Simulation summary

## MnGaAlTe4 (#31)
r2SCAN+rVV10 results
crystal density: 4.99 g/cm^3
E_compound − E_competing phases: 37 meV per atom
cohesion energy: 3.35 eV atom⁻¹

## Cs2UO2(P2O7) (Pmmn), C on O's site, site 2b at 0.25 0.75 0.09, in the growth that favours it most
r2SCAN with HSE06 band edges results
remark: further charges may be stable
E_form (EF at midgap): 4.60 eV

## diamond cubic silicon (#227), defect pair of a substitutional Zn impurity and a substitutional Se impurity (ZnSi–SeSi)
HSE06 hybrid DFT results
remark: at or just beyond a band edge in HSE06
(0/−1) CTL above the VBM: 1.23 eV
(0/−1) CTL below the CBM: -0.09 eV

## Hf4GaC2As (#187)
r2SCAN meta-GGA results
mean ε2 over 800–2500 nm (interband only, no Drude term): 18